Simulation summary

CsCu2NbS4 (space group Ama2) was studied in DFT (PBE), where its cell volume equals 852.2 Å³ and its number of formula units Z equals 4.

Within MACE-MPA-0 (machine-learned potential), CoCu5Al (space group R3m) is found to have a cell volume (hexagonal axes) of 257.6 Å³ and a number of atoms in the cell of 21.

Within DFT (PBE), ordered Ge0.125Si0.875C (space group R3m) is found to have a cell volume (hexagonal axes, 48 atoms) of 513.8 Å³ and a volume per atom of 10.70 Å³.

La4Tl2O (space group I4/mmm) was studied in HSE06 hybrid DFT, where its cell volume equals 421.0 Å³ and its number of atoms in the cell equals 14.

In3GaP4 (space group Pm-3m) was studied in PET-MAD-S 1.6 (machine-learned potential), where its cell volume equals 158.7 Å³ and its number of formula units Z equals 1.

Within HSE12s, ScAuIn (space group P-62m) is found to have a cell volume (9 atoms) of 184.2 Å³ and a volume per atom of 20.47 Å³.

Nb3C2 (space group P4/mbm) was studied in OFR2, where its cell volume (Z = 2) equals 119.9 Å³ and its volume per atom equals 11.99 Å³.

Mg2ZrTaN4 (space group P2/m) was studied in DFT (PBEsol), where its cell volume equals 86.05 Å³, its number of formula units Z equals 1 and its volume per atom equals 10.76 Å³.

Within MACE-MPA-0 (machine-learned potential), LiCuAl10O16 (space group P2/m) is found to have a cell volume of 261.5 Å³ and a number of atoms in the cell of 28.

Li4Yb3Ge2N6 (space group C2/m) was studied in r2SCAN meta-GGA, where its cell volume equals 354.0 Å³, its number of formula units Z equals 2 and its volume per atom equals 11.80 Å³.

Pd6Al2Ge (space group P-62m) was studied in r2SCAN meta-GGA, where its cell volume (9 atoms) equals 131.8 Å³.

ordered Ta0.125Nb0.875P (space group Fmm2) was studied in MACE-MPA-0 (machine-learned potential), where its cell volume equals 991.8 Å³ and its number of atoms in the cell equals 64.

Within r2SCAN meta-GGA, CuPSe (space group Pmn2_1) is found to have a cell volume (6 atoms) of 106.2 Å³.

Within r2SCAN+rVV10, Li6Zn5Mo11N22 (space group P3m1) is found to have a cell volume (Z = 1) of 434.3 Å³ and a volume per atom of 9.870 Å³.

LiZn2AlTe4 (space group I-4) was studied in r2SCAN+rVV10, where its cell volume equals 457.8 Å³ and its number of formula units Z equals 2.

K2Ir2Te3Se (space group Cm) was studied in MACE-MPA-0 (machine-learned potential), where its cell volume equals 435.7 Å³ and its number of formula units Z equals 2.

Within SevenNet-0 (machine-learned potential), MoMnZnAl9 (space group P-6m2) is found to have a cell volume of 188.3 Å³, a number of formula units Z of 1 and a volume per atom of 15.69 Å³.

rocksalt PbSe (space group Fm-3m) was studied in DFT (PBE), where its cell volume equals 239.7 Å³, its number of atoms in the cell equals 8 and its volume per atom equals 29.96 Å³.

Sc2CO (space group I41/amd) was studied in r2SCAN meta-GGA, where its cell volume equals 190.2 Å³ and its number of atoms in the cell equals 16.

Sr2Ca2YbC3P2 (space group Pnma) was studied in r2SCAN meta-GGA, where its cell volume (Z = 4) equals 812.4 Å³.

Within r2SCAN+rVV10, BiPtSe (space group P2_13) is found to have a cell volume (12 atoms) of 271.2 Å³.

Within r2SCAN meta-GGA, D019 PuGa3 is found to have a cell volume (Z = 2) of 155.9 Å³.

Within optB88-vdW, TaTiC2 (space group P4/mmm) is found to have a cell volume (4 atoms) of 42.85 Å³ and a volume per atom of 10.71 Å³.

Within r2SCAN meta-GGA, ordered W0.5Mo0.5C (space group Pmm2) is found to have a cell volume (4 atoms) of 41.70 Å³ and a volume per atom of 10.42 Å³.